Simulation summary

compound  symmetry  theory  volume of the conventional unit cell (Z = 4) [Å³]  volume per atom [Å³]
cubic MoPtPdCu  F-43m  PET-OMat-S (machine-learned potential)  238.5  14.91